Computed values

PET-OMAD-S (machine-learned potential) run on AgCu in P4/mmm finished: unit-cell volume = 28.04 Å³, number of formula units Z = 1
PBE run on Ga4AlSb5 in I-4, No. 82 finished: unit-cell volume = 601.0 Å³, number of atoms in the cell = 20
PBE run on Ca3Ni7B2 in R-3m finished: unit-cell volume (hexagonal axes, 36 atoms) = 489.6 Å³
r2SCAN run on ThAl2 in Fd-3m finished: unit-cell volume (24 atoms) = 519.1 Å³
r2SCAN run on PbF2 in Fm-3m, No. 225 finished: unit-cell volume (Z = 4) = 207.6 Å³
PBE+D3(BJ) run on Cd2Au in I4/mcm, No. 140 finished: unit-cell volume = 248.5 Å³, number of atoms in the cell = 12, volume per atom = 20.71 Å³
r2SCAN run on Li2Hf4V3N9 in C2/m, No. 12 finished: unit-cell volume (Z = 2) = 369.7 Å³
r2SCAN run on Ba2Ag3In4Sn in P-4m2, No. 115 finished: unit-cell volume (Z = 1) = 276.0 Å³, volume per atom = 27.60 Å³
SevenNet-l3i5 (machine-learned potential) run on KAgTe in P63/mmc, No. 194 finished: unit-cell volume (Z = 2) = 199.3 Å³
HSE06 run on Ba2CuO2Cl in R-3m, No. 166 finished: unit-cell volume (hexagonal axes, Z = 3) = 451.8 Å³
r2SCAN run on Cu4ZnCdO8 in F-43m, No. 216 finished: unit-cell volume = 602.8 Å³, number of atoms in the cell = 56
r2SCAN run on Ta8Mn7In5 in Pmmm finished: unit-cell volume (Z = 1) = 342.6 Å³